Computed values

r2SCAN shifted to the HSE06 gap predicts that Ti4Fe8GeSi3 (R-3m) has a refractive index at 589 nm (across c) of 5.27 and a refractive index at 589 nm (along c) of 5.26.
DFT (r2SCAN) predicts that Zr6Cu5Zn (Immm) has a nearest neighbours (Zr–Cu) of 2.79 Å and a nearest neighbours (Zr–Zn) of 2.85 Å.